Calculated properties

Q: What does PBEsol+DMFT give for the (11$\bar{2}$0) surface plane of Co$_{3}$Al (P$\bar{6}$m2, No. 187) (6.4 Å film)?
A: The electronic heat capacity coefficient is 87.60 mJ/(mol K²).

Q: What does PBEsol+DMFT give for Zr$_{3}$Ni$_{3}$Ge$_{2}$Si (P$\bar{6}$2m, No. 189)?
A: The electronic heat capacity coefficient is 12.339 mJ/(mol K²).